Calculated properties

DFT (r2SCAN) gives orthorhombic Tb2CuGe6 (Amm2) a CIELAB lightness of 83, a CIE 1976 a* coordinate of 0.00, a b* (CIELAB color) of 2 and a CIELAB chroma C* of 2. DFT (r2SCAN) predicts that Y6Ir2Ga (Immm) has a CIELAB lightness of 78, a CIE 1976 a* coordinate of -3, a b* (CIELAB color) of 4 and a CIELAB chroma C* of 5. DFT (r2SCAN) predicts that Ir$_{4}$Mg$_{7}$Ca$_{3}$ (#12) has a CIELAB lightness of 80, a CIE 1976 a* coordinate of 0.00, a b* (CIELAB color) of 1 and a CIELAB chroma C* of 1. DFT (r2SCAN) predicts that Zn$_{6}$PdIr (#25) has a CIELAB lightness of 80, a CIE 1976 a* coordinate of 0.00, a b* (CIELAB color) of 5 and a CIELAB chroma C* of 5. DFT (r2SCAN) gives AlGa$_{8}$ (#2) a CIELAB lightness of 94, a CIE 1976 a* coordinate of 0.00, a b* (CIELAB color) of -1 and a CIELAB chroma C* of 2. DFT (r2SCAN) predicts that NiNbP$_{2}$ (#194) has a CIELAB lightness of 75, a CIE 1976 a* coordinate of -5, a b* (CIELAB color) of 10 and a CIELAB chroma C* of 11. DFT (r2SCAN) predicts that SnGa$_{3}$Zn$_{4}$Ba$_{2}$ (#115) has a CIELAB lightness of 78, a CIE 1976 a* coordinate of 0.00, a b* (CIELAB color) of -2 and a CIELAB chroma C* of 2. DFT (r2SCAN) predicts that Sn$_{3}$Pd$_{4}$Sr$_{2}$As (#115) has a CIELAB lightness of 82, a CIE 1976 a* coordinate of 1, a b* (CIELAB color) of 22 and a CIELAB chroma C* of 22. DFT (r2SCAN) predicts that Yb$_{2}$C$_{3}$ (#220) has a CIELAB lightness of 77, a CIE 1976 a* coordinate of 0.00, a b* (CIELAB color) of 3 and a CIELAB chroma C* of 3. DFT (r2SCAN) gives SnRu$_{5}$Y$_{2}$B$_{2}$ (#127) a CIELAB lightness of 69, a CIE 1976 a* coordinate of 5, a b* (CIELAB color) of -3 and a CIELAB chroma C* of 6. DFT (r2SCAN) gives SnAl$_{2}$Zn$_{2}$ (#139) a CIELAB lightness of 93, a CIE 1976 a* coordinate of 0.00, a b* (CIELAB color) of 0.00 and a CIELAB chroma C* of 1. DFT (r2SCAN) predicts that CrCu$_{3}$S$_{4}$ (#121) has a CIELAB lightness of 67, a CIE 1976 a* coordinate of -5, a b* (CIELAB color) of -5 and a CIELAB chroma C* of 7. DFT (r2SCAN) predicts that Cu$_{4}$CaGe$_{2}$ (#166) has a CIELAB lightness of 83, a CIE 1976 a* coordinate of -6, a b* (CIELAB color) of 27 and a CIELAB chroma C* of 27. DFT (r2SCAN) predicts that SnPd$_{5}$Hf (#123) has a CIELAB lightness of 83, a CIE 1976 a* coordinate of -1, a b* (CIELAB color) of 3 and a CIELAB chroma C* of 3. DFT (r2SCAN) gives Al$_{6}$Pd$_{5}$Mg (#65) a CIELAB lightness of 75, a CIE 1976 a* coordinate of -2, a b* (CIELAB color) of 1 and a CIELAB chroma C* of 2. DFT (r2SCAN) gives CuSc2SeS3 (R-3m) a CIELAB lightness of 53, a CIE 1976 a* coordinate of -2, a b* (CIELAB color) of -17 and a CIELAB chroma C* of 17. DFT (r2SCAN) predicts that AuPt$_{2}$Y$_{2}$ (#127) has a CIELAB lightness of 74, a CIE 1976 a* coordinate of 1, a b* (CIELAB color) of -1 and a CIELAB chroma C* of 2. DFT (r2SCAN) predicts that CuNiLaP$_{2}$ (#119) has a CIELAB lightness of 70, a CIE 1976 a* coordinate of 4, a b* (CIELAB color) of -1 and a CIELAB chroma C* of 4. DFT (r2SCAN) predicts that Zn$_{8}$Ir$_{3}$ (#12) has a CIELAB lightness of 75, a CIE 1976 a* coordinate of 0.00, a b* (CIELAB color) of 7 and a CIELAB chroma C* of 7. DFT (r2SCAN) predicts that Sn$_{2}$RuSr (#11) has a CIELAB lightness of 75, a CIE 1976 a* coordinate of -3, a b* (CIELAB color) of 7 and a CIELAB chroma C* of 8. DFT (r2SCAN) predicts that Ga$_{8}$La$_{3}$ (#71) has a CIELAB lightness of 80, a CIE 1976 a* coordinate of 1, a b* (CIELAB color) of 2 and a CIELAB chroma C* of 2. DFT (r2SCAN) predicts that AgRhMg$_{4}$La$_{2}$ (#38) has a CIELAB lightness of 82, a CIE 1976 a* coordinate of -1, a b* (CIELAB color) of 3 and a CIELAB chroma C* of 4. DFT (r2SCAN) gives AuCuPt (#107) a CIELAB lightness of 84, a CIE 1976 a* coordinate of 0.00, a b* (CIELAB color) of 8 and a CIELAB chroma C* of 8. DFT (r2SCAN) gives YIrSi (P4/nmm) a CIELAB lightness of 73, a CIE 1976 a* coordinate of 3, a b* (CIELAB color) of -1 and a CIELAB chroma C* of 3. DFT (r2SCAN) gives PtIr$_{2}$V$_{3}$ (#123) a CIELAB lightness of 82, a CIE 1976 a* coordinate of 1, a b* (CIELAB color) of -1 and a CIELAB chroma C* of 1. DFT (r2SCAN) gives Fe$_{4}$MnTa (#216) a CIELAB lightness of 82, a CIE 1976 a* coordinate of 0.00, a b* (CIELAB color) of 6 and a CIELAB chroma C* of 6. r2SCAN+rVV10 predicts that Bi$_{4}$AgRh$_{3}$Sr$_{2}$ (#115) has a CIELAB lightness of 72, a CIE 1976 a* coordinate of 1, a b* (CIELAB color) of 18 and a CIELAB chroma C* of 18. DFT (r2SCAN) gives InZn$_{2}$La$_{8}$ (#12) a CIELAB lightness of 85, a CIE 1976 a* coordinate of -1, a b* (CIELAB color) of 1 and a CIELAB chroma C* of 2. DFT (r2SCAN) gives ScRhPtSn (F-43m) a CIELAB lightness of 68, a CIE 1976 a* coordinate of 0.00, a b* (CIELAB color) of -2 and a CIELAB chroma C* of 2. DFT (r2SCAN) gives Cu$_{6}$Pt$_{6}$Y (#71) a CIELAB lightness of 82, a CIE 1976 a* coordinate of 0.00, a b* (CIELAB color) of 3 and a CIELAB chroma C* of 3. DFT (r2SCAN) gives CuNi$_{2}$Sc$_{2}$ (#15) a CIELAB lightness of 79, a CIE 1976 a* coordinate of 0.00, a b* (CIELAB color) of 0.00 and a CIELAB chroma C* of 1. DFT (r2SCAN) gives NiRuCuSi (F-43m) a CIELAB lightness of 76, a CIE 1976 a* coordinate of 3, a b* (CIELAB color) of 5 and a CIELAB chroma C* of 6.